Task: estimate the r²SCAN+U result for Ca₂LaMoO₆ in P1̄.
Answer: average Bader charge of Ca 1.57 e, average Bader charge of La 2.16 e, average Bader charge of Mo 2.65 e and average Bader charge of O -1.33 e

Task: estimate the r²SCAN result for AgZn₆Ga₂ in Immm.
Answer: average Bader charge of Ag -0.45 e, average Bader charge of Zn 0.13 e and average Bader charge of Ga -0.17 e

Q: What does r²SCAN give for Li₂AgCuS₂ in Ibam?
A: The average Bader charge of Li is 0.88 e, the average Bader charge of Ag is 0.37 e, the average Bader charge of Cu is 0.38 e and the average Bader charge of S is -1.26 e.

Task: estimate the r²SCAN result for Na₄Pa₃NbN₈ in R3̄m.
Answer: average Bader charge of Na 0.84 e, average Bader charge of Pa 2.50 e, average Bader charge of Nb 2.39 e and average Bader charge of N -1.66 e

Task: estimate the r²SCAN result for BaMgAg₂Ga in Imm2.
Answer: average Bader charge of Ba 1.23 e, average Bader charge of Mg 1.38 e, average Bader charge of Ag -0.85 e and average Bader charge of Ga -0.91 e

Task: estimate the r²SCAN result for Ca₂MnRh₂ in Immm.
Answer: average Bader charge of Ca 1.32 e, average Bader charge of Mn 0.29 e and average Bader charge of Rh -1.46 e

Q: What does r²SCAN+rVV10 give for K2Bi2SeS3 in P1?
A: The average Bader charge of K is 0.81 e, the average Bader charge of Bi is 1.22 e, the average Bader charge of Se is -0.95 e and the average Bader charge of S is -1.03 e.

Task: estimate the r²SCAN result for KCuHgF₆ in P312.
Answer: average Bader charge of K 0.92 e, average Bader charge of Cu 1.75 e, average Bader charge of Hg 1.34 e and average Bader charge of F -0.67 e

Task: estimate the r²SCAN result for ZrCoSn in P6̄2m.
Answer: average Bader charge of Zr 1.46 e, average Bader charge of Co -1.04 e and average Bader charge of Sn -0.42 e

Task: estimate the r²SCAN result for La₃Pd₄P₄ in Immm.
Answer: average Bader charge of La 1.62 e, average Bader charge of Pd -0.46 e and average Bader charge of P -0.75 e

Q: What does r²SCAN give for Ti₆PdSb₂ in P6̄2m?
A: The average Bader charge of Ti is 1.04 e, the average Bader charge of Pd is -2.45 e and the average Bader charge of Sb is -1.89 e.

Q: What does r²SCAN give for SmCr₄Al₈ in I4/mmm?
A: The average Bader charge of Sm is 1.40 e, the average Bader charge of Cr is -0.46 e and the average Bader charge of Al is 0.05 e.

Task: estimate the r²SCAN result for Y₂Ni₃RhGa₄ in P4̄m2.
Answer: average Bader charge of Y 1.77 e, average Bader charge of Ni -0.72 e, average Bader charge of Rh -0.96 e and average Bader charge of Ga -0.10 e

Q: What does r²SCAN+rVV10 give for Rb₅LiBi₂ in P6₃/mmc?
A: The average Bader charge of Rb is 0.68 e, the average Bader charge of Li is 0.83 e and the average Bader charge of Bi is -2.12 e.

Q: What does r²SCAN+rVV10 give for Rb2Po5 in C2/m?
A: The average Bader charge of Rb is 0.78 e and the average Bader charge of Po is -0.31 e.

Task: estimate the r²SCAN result for Ca2Au7Al12 in P-3.
Answer: average Bader charge of Ca 1.43 e, average Bader charge of Au -3.28 e and average Bader charge of Al 1.68 e

Q: What does r²SCAN give for TaBe3 in R-3m?
A: The average Bader charge of Ta is 0.25 e and the average Bader charge of Be is -0.08 e.

Task: estimate the r²SCAN result for Ba2Pd3Au in R-3m.
Answer: average Bader charge of Ba 1.18 e, average Bader charge of Pd -0.55 e and average Bader charge of Au -0.71 e

Q: What does r²SCAN give for NbRuZn₄ in F4̄3m?
A: The average Bader charge of Nb is 1.07 e, the average Bader charge of Ru is -0.60 e and the average Bader charge of Zn is -0.12 e.

Q: What does r²SCAN give for Ca₂Al in Pnma?
A: The average Bader charge of Ca is 1.24 e and the average Bader charge of Al is -2.47 e.

Task: estimate the r²SCAN result for La3Co4Sn4 in C2/m.
Answer: average Bader charge of La 1.48 e, average Bader charge of Co -0.38 e and average Bader charge of Sn -0.73 e

Task: estimate the r²SCAN+U result for Ni₅GeO₄(BO₃)₂ in Pmc2₁.
Answer: average Bader charge of Ni 1.33 e, average Bader charge of Ge 2.46 e, average Bader charge of B 2.41 e and average Bader charge of O -1.39 e

Task: estimate the r²SCAN result for TiAg₃Au₆ in P2₁/m.
Answer: average Bader charge of Ti 1.49 e, average Bader charge of Ag 0.21 e and average Bader charge of Au -0.35 e

Task: estimate the r²SCAN+U+rVV10 result for C₄H₁₂CoO₉ in Cc.
Answer: average Bader charge of Co 1.49 e, average Bader charge of H 0.55 e, average Bader charge of C 0.83 e and average Bader charge of O -1.27 e